DFT results

barium oxalate in P-1 was studied in DFT-r2SCAN, where its modulus of elasticity in shear equals 16.4 GPa, its E equals 43.7 GPa, its Poisson ratio (ν) equals 0.33, its ρ equals 3.92 g/cm^3, its modulus of hydrostatic compression equals 31.8 GPa and its A^U equals 4.1.
Ag7IrF12 in P-1 was studied in DFT-r2SCAN, where its modulus of elasticity in shear equals 8.6 GPa, its E equals 24.2 GPa, its Poisson ratio (ν) equals 0.41, its ρ equals 6.97 g/cm^3, its modulus of hydrostatic compression equals 44.3 GPa and its A^U equals 1.0.
Within r²SCAN+rVV10, C3H6AuIN2S in P21/c is found to have a modulus of elasticity in shear of 6.6 GPa, an E of 17.2 GPa, a Poisson ratio (ν) of 0.30, a ρ of 3.94 g/cm^3, a modulus of hydrostatic compression of 14.4 GPa and an A^U of 2.1.
Within DFT-r2SCAN, Hf4RuRh3 in I4/mmm is found to have a modulus of elasticity in shear of 51.1 GPa, an E of 141 GPa, a Poisson ratio (ν) of 0.38, a ρ of 13.6 g/cm^3, a modulus of hydrostatic compression of 192 GPa and an A^U of 0.29.
Within DFT-r2SCAN, LaGeF in Cmcm is found to have a modulus of elasticity in shear of 49.7 GPa, an E of 125 GPa, a Poisson ratio (ν) of 0.26, a ρ of 6.43 g/cm^3, a modulus of hydrostatic compression of 87.7 GPa and an A^U of 0.43.
CaY4Sb5 in Immm was studied in r²SCAN+rVV10, where its modulus of elasticity in shear equals 31.1 GPa, its E equals 79.6 GPa, its Poisson ratio (ν) equals 0.28, its ρ equals 5.56 g/cm^3, its modulus of hydrostatic compression equals 59.5 GPa and its A^U equals 1.9.
Y3GeTe2 in Immm was studied in r²SCAN+rVV10, where its modulus of elasticity in shear equals 42.4 GPa, its E equals 105 GPa, its Poisson ratio (ν) equals 0.24, its ρ equals 5.90 g/cm^3, its modulus of hydrostatic compression equals 67.3 GPa and its A^U equals 0.93.
Mn6GePo4 in I4/mmm was studied in r²SCAN+rVV10, where its modulus of elasticity in shear equals 17 GPa and its E equals 41 GPa.
Within DFT-r2SCAN, La6Rh5 in Pnnm is found to have a modulus of elasticity in shear of 22 GPa and an E of 59 GPa.
Y3Ir2Zn9 in Immm was studied in DFT-r2SCAN, where its modulus of elasticity in shear equals 40.5 GPa, its E equals 107 GPa, its Poisson ratio (ν) equals 0.32, its ρ equals 8.55 g/cm^3, its modulus of hydrostatic compression equals 100 GPa and its A^U equals 0.97.
Within DFT-r2SCAN, Zr3Fe2CoO in Fd-3m is found to have a modulus of elasticity in shear of 93 GPa and an E of 234 GPa.
CuHg2AlSe4 in I-4 was studied in r²SCAN+rVV10, where its modulus of elasticity in shear equals 20.0 GPa, its E equals 54.2 GPa, its Poisson ratio (ν) equals 0.36, its ρ equals 6.75 g/cm^3, its modulus of hydrostatic compression equals 62.7 GPa and its A^U equals 0.99.
Within DFT-r2SCAN, Sr3CaSi8 in R32 is found to have a modulus of elasticity in shear of 32.6 GPa, an E of 83.8 GPa, a Poisson ratio (ν) of 0.28, a ρ of 3.20 g/cm^3, a modulus of hydrostatic compression of 64.9 GPa and an A^U of 1.2.
Y2Hf3N4 in P-3m1 was studied in DFT-r2SCAN, where its modulus of elasticity in shear equals 138 GPa and its E equals 337 GPa.
LaRhBi in P-62m was studied in DFT-r2SCAN, where its modulus of elasticity in shear equals 32.5 GPa, its E equals 87.2 GPa, its Poisson ratio (ν) equals 0.34, its ρ equals 10.2 g/cm^3, its modulus of hydrostatic compression equals 91.9 GPa and its A^U equals 0.21.
Within DFT-r2SCAN, Fe7InN2 in Fm-3m is found to have a modulus of elasticity in shear of 75.7 GPa, an E of 201 GPa, a Poisson ratio (ν) of 0.33, a ρ of 7.78 g/cm^3, a modulus of hydrostatic compression of 194 GPa and an A^U of 0.11.